We ran r2SCAN on Hf₂FeGe₂ [C2/m] and found that its calculated band gap with spin-orbit coupling is 0.00 eV.
When LaPtSn2 [Immm] is calculated with r2SCAN, the calculated band gap with spin-orbit coupling is 0.00 eV.